Task: estimate the BEEF-vdW result for monoclinic LiCuSbO4 in P2/m, monoclinic (compare: mixture).
Answer: formation energy in BEEF-vdW -1.286 eV per atom, spread of the formation energy over BEEF-vdW's ensemble 0.166 eV per atom, spread of the energy above the mixture of its competing phases 31 meV per atom and share of the ensemble in which it lies below the mixture of its competing phases 2 %

Task: estimate the BEEF-vdW result for cubic MgS (magnesium sulphide) in F-43m, cubic (compare: structure).
Answer: formation energy in BEEF-vdW -1.494 eV per atom, spread of the formation energy over BEEF-vdW's ensemble 0.220 eV per atom, spread of the energy above the lower structure in its try's report 53 meV per atom and share of the ensemble in which it lies below the lower structure in its try's report 56 %
When MgS (Fm-3m) is measured, the formation enthalpy is -345.8 kJ/mol (298 K).